First-principles data

1. AsF5 (Pmmn): r²SCAN+D4 net magnetic moment 0.00 μB per formula unit
2. monoclinic LiPbB5O10 (P2_1/c): r²SCAN net magnetic moment 0.00 μB per formula unit
3. Co4Zn (I4/m): r²SCAN net magnetic moment 6.94 μB per formula unit
4. tetragonal Sr8La (I4/mmm): r²SCAN net magnetic moment 0.64 μB per formula unit
5. cubic PrPtPb (F-43m): GGA-PBEsol (remark: 4f moments left out) net magnetic moment 0.00 μB per formula unit
6. LuAgSe2 (P212121): r²SCAN+rVV10 net magnetic moment 0.00 μB per formula unit
7. monoclinic CoSn2O2F3 (C2/m): r²SCAN+U+rVV10 (remark: the magnetic order is undecided) net magnetic moment 0.00 μB per formula unit
8. hexagonal HfMn6GaGe5 (P6mm): r²SCAN net magnetic moment 0.00 μB per formula unit
9. monoclinic Rb2K4V2O7 (Pc): PBE+U net magnetic moment 0.00 μB per formula unit
10. tetragonal CrMnS2 (P4/mmm): WC (remark: another spin order may be lower) net magnetic moment 8.21 μB per formula unit
11. Ti4B2N (P21/m): r²SCAN net magnetic moment 0.00 μB per formula unit
12. orthorhombic ScO(OH) (scandium oxyhydroxide) (Pmn2_1): r²SCAN net magnetic moment 0.00 μB per formula unit